DFT results

crystal; space group; system; functional; remark; result
TlFeCl₆; R-3; -; MS0; -; magnetic moment 0.6 μB/atom
ScBiAl₂O₆; R3; -; DFT-LDA; -; conduction-band effective mass 0.56 m₀
Hf₆RuIn₂; P-62m; -; r2SCAN meta-GGA; -; mean imaginary part of the interband dielectric function from 800 to 2500 nm 32
Ti2GaAl; P4/mmm; -; r2SCAN meta-GGA; -; "transport spin polarization (negative if minority spins dominate) 0.00 %; min. plasma freq. over all directions 4.34 eV; intraband plasma frequency maximised over crystal directions 5.12 eV; electron mean free path–resistivity product λρ_0 9.9 10⁻¹⁶ Ω m²; (ρλ)_min (best transport axis) 9.1 10⁻¹⁶ Ω m²; highest ρλ among the transport axes 11.9 10⁻¹⁶ Ω m²"
PbZrO4; I41/a; -; PBE0, of the electrons alone, at long wavelengths; -; "birefringence Δn 0.171; refractive index 2.289"
GeSi₂O₆; C222; -; DFT (PBEsol); doubtful; m_h* (harmonic average over directions) 3.003 m₀
In₅As₃Se₃; Pmm2; -; r²SCAN + spin-orbit coupling; The undoped crystal's own electrons and holes change the coefficient by 10 μV/K or more up to 10¹⁹ per cm³ at 600 K and up to 10¹⁹ at 900 K, and the second set's often at heavier doping and lower temperature too. Those values, of which some even have their sign reversed, hang on the gap, and on giving electrons and holes the same relaxation time. r2SCAN usually makes a gap too narrow. HSE06 gives these bands a gap of 0.85 eV; "intrinsic c-axis conductivity normalised by the relaxation time τ at 300 K 0.00052 ×10¹⁸ per Ω m s; intrinsic c-axis conductivity normalised by the relaxation time τ at 600 K 0.073 ×10¹⁸ per Ω m s; intrinsic c-axis conductivity normalised by the relaxation time τ at 900 K 0.44 ×10¹⁸ per Ω m s"
LaCoAl₂; Cmcm; -; r2SCAN meta-GGA; -; mean imaginary part of the interband dielectric function from 800 to 2500 nm 35
K₃Ta₂AsS₁₁ (010) surface; Cc; outermost layer S, subsurface 2 K; r2SCAN meta-GGA; -; half the trace of the surface stress tensor (tensile positive) 0.1 N/m
WMo; C2/m; -; r2SCAN meta-GGA; -; "closest Mo–Mo contact distance 2.73 Å; NN W–Mo separation 2.74 Å"
Hf₂TiPd₄P₄; Pm; -; r2SCAN meta-GGA; -; "Hf 5d projected DOS at the Fermi level (states/eV per Hf atom) 0.13; Ti 3d projected DOS at the Fermi level (states/eV per Ti atom) 0.34; Pd 4d projected DOS at the Fermi level (states/eV per Pd atom) 0.058; P 3p projected DOS at the Fermi level (states/eV per P atom) 0.057"
Ag₂ZnSnS₄; I-42m; -; phonons at Γ and the response to a field (r²SCAN); -; "static relative permittivity supplied to AMSET 9.8; effective PO phonon energy ħω_PO 34 meV"
La₂PdAs₂; P6₃/mmc; -; optB88-vdW; -; N(E) within ~0.4 eV of E_F 0.252 states/eV per atom
CaCo₄Ge₆; I-42m; -; r2SCAN meta-GGA; -; "G-modulus 68.4 GPa; Young modulus 176 GPa; Poisson's coefficient ν 0.28; ρ_calc 7.15 g/cc; incompressibility K 135 GPa; A_U 2.1"
Au5Si; P-62m; -; SevenNet-l3i5 (machine-learned potential); doubtful: it relaxed to a cell whose proportions differ from the given one's by over 8%; enthalpy of formation 0.1 eV per atom
ilmenite-type ZnGeO3; R-3; Se substituting for Ge, 1 in 8; r²SCAN+rVV10; -; "calculated widest DOS gap near the Fermi level E_F 2.313 eV; calculated gap between the highest occupied and lowest unoccupied levels 2.313 eV"
AgCd₂GaS₄; Pmn2₁; -; DFT (PBE); -; enthalpy of formation -0.6 eV per atom
Mg₂PN₃; Cmc2₁; Si_N, 8b (0.14 0.2 0.55), allowed μ_i giving the lowest defect E_form; r²SCAN with HSE06 band edges; -; formation energy for E_F in the middle of the band gap 7.43 eV
Sr₃Rh₂Sn₇; Cmmm; -; r2SCAN meta-GGA; -; Fermi-level density of states 0.51 per eV per atom
C₆H₁₃N₃O₁₁P₂Zn₂; P-1; -; r²SCAN+rVV10; -; "⟨V_Bader⟩(N) 14.0 Å^3; ⟨V_Bader⟩(H) 3.5 Å^3; ⟨V_Bader⟩(Zn) 11.0 Å^3; ⟨V_Bader⟩(C) 7.9 Å^3; ⟨V_Bader⟩(P) 2.8 Å^3; ⟨V_Bader⟩(O) 16.9 Å^3"
NbMnCoRu; F-43m; -; r2SCAN meta-GGA; -; calculated band gap 0.0 eV
ZrS₃; P2₁/m; Hᵢ, at the defect's most favorable μ limit; r²SCAN+rVV10 with HSE06 band edges; -; formation energy for E_F in the middle of the band gap 1.31 eV
Pu₂ICl₃; C2/m; -; r²SCAN+U; -; "Pu-site μ_spin magnitude (incl. SOC) 5.30 Bohr magnetons; total spin magnetization with SOC 11.73 μB per formula unit"
La8IrGa2; C2/m; -; r2SCAN meta-GGA; -; "reflectance (λ = 450 nm) 60 %; reflectance (λ = 550 nm) 63 %; reflectance (λ = 633 nm) 63 %; reflectance (λ = 650 nm) 63 %"